{"compound": "TaNb3P4 (tantalum niobium phosphide)", "space_group": "Pm, monoclinic", "method": "PET-OMAD-S (machine-learned potential)", "volume of the conventional unit cell [Å³]": 132.0, "number of formula units Z": 1}